DFT results

Within r2SCAN+rVV10, FrCuCmS₃ (Cmcm) is found to have a states at Fermi level with spin-orbit coupling of 0.51 per eV per atom.
CaPt₂GaGe (calcium platinum gallium germanide) (P4/nmm) was studied in r2SCAN, where its states at Fermi level with spin-orbit coupling equals 0.41 per eV per atom.
Within r2SCAN+rVV10, La₄Te₂S₃ (Cmce) is found to have a states at Fermi level with spin-orbit coupling of 0.24 per eV per atom.
Within r2SCAN, Ca₂Pt₃InSi₄ (calcium platinum indium silicide) (P4̄m2) is found to have a states at Fermi level with spin-orbit coupling of 0.35 per eV per atom.
GaInCu₂Pd₂Hf₂ (P4̄m2) was studied in r2SCAN, where its states at Fermi level with spin-orbit coupling equals 0.35 per eV per atom.
Hf3PdSb7 (Pnma) was studied in r2SCAN, where its states at Fermi level with spin-orbit coupling equals 0.28 per eV per atom.
Within r2SCAN, intermetallic Hf₆RhZn₅ (Immm) is found to have a states at Fermi level with spin-orbit coupling of 0.47 per eV per atom and a cohesive energy with spin-orbit coupling of 4.38 eV/atom.
Ni₂Ti₂GeSb (I4̄2d) was studied in r2SCAN, where its states at Fermi level with spin-orbit coupling equals 0.55 per eV per atom.
Fr₃Mn₂O₈ (francium manganese oxide) (R3̄m) was studied in r2SCAN+U, where its states at Fermi level with spin-orbit coupling equals 0.53 per eV per atom.
Within r2SCAN, Ca2Pt2InGe3 (Cm) is found to have a states at Fermi level with spin-orbit coupling of 0.35 per eV per atom.
Within r2SCAN, intermetallic HoPt₄In (F4̄3m) is found to have a states at Fermi level with spin-orbit coupling of 0.55 per eV per atom.
Within r2SCAN, ZrTa₃B₄ (zirconium tantalum boride) (Pmm2) is found to have a states at Fermi level with spin-orbit coupling of 0.21 per eV per atom and a cohesive energy with spin-orbit coupling of 7.45 eV/atom.